## ordered Ba₂.₅Sr₂.₅In (C2/m)
r2SCAN results
net moment: 0.05 μB/atom

## Co₂PtNiSi₄ (Amm2)
r2SCAN results
net moment: 0.12 μB/atom

## FrCoAmSe₃ (Cmcm)
r2SCAN+rVV10 results
net moment: 0.00 μB/atom

## Ti8Si (Fmmm)
r2SCAN results
net moment: 0.06 μB/atom